First-principles data

According to r2SCAN with the gap of HSE06, with independent particles, GaS in R3m has a highest principal long-wave refractive index of 2.53 and an energy of the single oscillator that stands for its dispersion of 6.4 eV.